1. Sr2NiPt4Sb3 [P-4m2]: r²SCAN E$_{form}$ -0.74 eV per atom
2. Nb3Mn2FeSi3 [Amm2]: r2SCAN+rVV10 rigidity modulus 112 GPa, Young's modulus E 275 GPa
3. cubic HgF$_2$(100) deposited on cubic SrS(100): r2SCAN+rVV10 separation work 1.40 J/m2, shortest distance across the interface 2.31 angstrom, interfacial dipole 2.42 eV
4. yttrium copper silicide (YCuSi) [P6$_3$/mmc]: r²SCAN Tc with μ* = 0.10 0.15 K, Tc with μ* = 0.16 0.00 K
5. orthorhombic AuTe2Cl [No. 63], (001) facet, Te termination above AuCl: r2SCAN+rVV10 perpendicular relaxation of the outermost tellurium atoms away from the slab's central plane -0.14 angstrom
6. Er3Ir3Ga8 [Immm]: r²SCAN Eliashberg coupling constant λ 0.49, relative contribution of the three lowest phonon branches to λ 15 %, T$_c$ (superconducting, no 4f moments) 0.90 K, anisotropic superconducting T$_c$ neglecting 4f magnetic moments 1.0 K, critical temperature T$_c$ from McMillan's formula with 4f magnetism ignored 1.0 K, T$_c$ (Allen-Dynes, no 4f moments) 1.0 K
7. scandium iron silver carbide (Sc$_2$FeAgC) [P4/mmm]: r²SCAN scandium 3d density of states at the Fermi energy per eV per scandium atom 0.39, iron 3d density of states at the Fermi energy per eV per iron atom 0.28, silver 4d density of states at the Fermi energy per eV per silver atom 0.035, carbon 2p density of states at the Fermi energy per eV per carbon atom 0.039
8. Zr-Ta-Ru compound ZrTa$_2$Ru$_3$ [P4/mmm]: r²SCAN zirconium 4d density of states at the Fermi energy per eV per zirconium atom 1.15, tantalum 5d density of states at the Fermi energy per eV per tantalum atom 0.50, ruthenium 4d density of states at the Fermi energy per eV per ruthenium atom 0.43
9. CaIn2SrCl6 [R3]: AM05 E$_{form}$ -1.87 eV per atom
10. gallium aluminum phosphide (GaAlP$_2$) [R3m]: GGA-PBEsol mean atomic volume 20.3 Å^3/atom
11. barium lutetium oxide (BaLu$_2$O$_4$) [Pnma], O 1s core electrons, reference: IrO2, in space group 136: r²SCAN core-electron binding energy (CEBE) measured from the VB top 527.83 eV, XPS binding energy shift -2.17 eV, initial-state term of the binding energy shift ΔE$_B$ -3.72 eV, final-state contribution to the CLS 1.54 eV
12. NaSiBO$_4$ [P6$_3$]: HSE theoretical minimum vertical gap between the valence and conduction bands 7.47 eV, theoretical SOC-corrected band gap 7.47 eV
13. Zr3TaC4 [Pm-3m]: r²SCAN RMS Fermi velocity v$_F$,rms 7.88 10⁵ m/s, a-axis plasma frequency 5.03 eV, b-axis plasma energy ħω_p 5.03 eV, c-axis plasma energy ħω_p 5.03 eV
14. Ga$_4$GeBiAs$_2$ [Pmm2], (010) surface plane: RPBE (remark: relaxed again to a volume 8% larger than its try's) ΔE_H (RPBE) -0.40 eV, ΔE_OH* (RPBE) -0.21 eV, RPBE adsorption energy of H relative to that of OH -0.19 eV
15. copper molybdenum oxide (CuMoO$_4$) [P$\bar{1}$]: r2SCAN+U E$_{form}$ -1.54 eV per atom
16. Ni-Cu-Zn compound Ni$_4$CuZn$_3$ [I4/mmm]: r²SCAN mean atomic volume 11.4 Å^3/atom